First-principles data

tetragonal Cu1 Mg1 Se4 Zn2 in I-42m, No. 121 / PET-OMat-S (machine-learned potential) / cell volume (Z = 2) 379.2 Å³ / volume per atom 23.70 Å³
cubic NbN (niobium(III) nitride) in Pm-3m, No. 221 / GGA-PBEsol / cell volume 75.08 Å³ / number of formula units Z 3 / volume per atom 12.51 Å³
Pb2HfTiO6 in P4mm / MACE-MPA-0 (machine-learned potential) / cell volume (10 atoms) 139.7 Å³ / volume per atom 13.97 Å³
orthorhombic Ga4 P4 S1 Zn1 in Imm2, No. 44 / r²SCAN / cell volume (Z = 2) 403.2 Å³
hexagonal diplutonium trioxide / r²SCAN / cell volume 74.75 Å³ / number of atoms in the cell 5
tetragonal Hg1 Li2 O2 in I4/mmm, No. 139 / r²SCAN / cell volume (10 atoms) 115.9 Å³ / volume per atom 11.59 Å³
trigonal O8 Si1 Sn3 in P3m1, No. 156 / MACE-MPA-0 (machine-learned potential) / cell volume 312.8 Å³ / number of atoms in the cell 12
hexagonal Au6 B1 Si2 in P-62m, No. 189 / GGA-PBEsol / cell volume 145.3 Å³ / number of atoms in the cell 9
triclinic Cd2 Ga1 Ge2 In3 N8 in P1, No. 1 / r²SCAN / cell volume 220.3 Å³ / number of formula units Z 1
CaPbO2 in P4/nmm / r²SCAN / cell volume 132.0 Å³ / number of atoms in the cell 8
TaGe in Immm / GGA-PBEsol / cell volume 136.9 Å³ / number of atoms in the cell 8
hexagonal As3 Ca3 Cu2 Zn1 in P-62m, No. 189 / HSE / cell volume 375.1 Å³ / number of formula units Z 2 / volume per atom 20.84 Å³
rhombohedral Ca1 N2 Ta1 in R-3m, No. 166 / GGA-PBEsol / cell volume (hexagonal axes) 141.5 Å³ / number of atoms in the cell 12
tetragonal C1 Ge2 Pb2 Ta1 in I-4m2, No. 119 / optB88-vdW / cell volume (Z = 2) 283.3 Å³ / volume per atom 23.61 Å³
trigonal C1 N2 V6 in P-31m, No. 162 / DFT-LDA / cell volume (9 atoms) 91.49 Å³
triclinic Cr1 Ti5 in P-1, No. 2 / GGA-PBEsol / cell volume 93.73 Å³ / number of atoms in the cell 6
monoclinic Ga1 Nb1 in P21/m, No. 11 / r²SCAN / cell volume 65.91 Å³ / number of formula units Z 2
orthorhombic Pa1 Rb1 S3 in Pnma, No. 62 / r²SCAN / cell volume (20 atoms) 596.8 Å³
Mn3Co3B2 in Pmmm / r²SCAN / cell volume 161.8 Å³ / number of atoms in the cell 16
trigonal B1 Ga1 Rh2 in P-3m1, No. 164 / r²SCAN / cell volume (4 atoms) 50.28 Å³
Mg2NbNi2As3 in Imm2 / r²SCAN / cell volume 264.8 Å³ / number of atoms in the cell 16 / volume per atom 16.55 Å³
tetragonal Fr2 I5 Mn1 in I4mm, No. 107 / r²SCAN+U+rVV10 / cell volume (16 atoms) 760.6 Å³
BaTiRhP2 in F222 / GGA-PBEsol / cell volume (Z = 4) 400.2 Å³
Hf3TiO8 in I-42m / PBE+SOC / cell volume 268.2 Å³ / number of formula units Z 2
rhombohedral Ge1 Ni2 Sr1 in R-3m, No. 166 / GGA-PBEsol / cell volume (hexagonal axes) 223.8 Å³ / number of formula units Z 3
tetragonal Cs1 I1 Li2 Te1 in I4mm, No. 107 / r²SCAN-L / cell volume (Z = 2) 331.7 Å³
Pt5SiSb2 in I4/mcm / r²SCAN / cell volume (32 atoms) 597.1 Å³
cubic B1 Li2 Pt3 in P4332, No. 212 / r²SCANh / cell volume 310.8 Å³ / number of formula units Z 4
Sr2H3Br in P-3m1 / r²SCAN / cell volume (Z = 1) 108.4 Å³ / volume per atom 18.07 Å³
tetragonal Bi1 Ge1 S4 Sb1 in I-4m2, No. 119 / r²SCAN / cell volume (Z = 2) 335.6 Å³
PbHg4Te5 in Imm2 / HSE / cell volume (Z = 2) 753.8 Å³
cubic lanthanum aluminium oxide in Pm-3m, No. 221 / GGA-PBEsol / cell volume (Z = 1) 53.82 Å³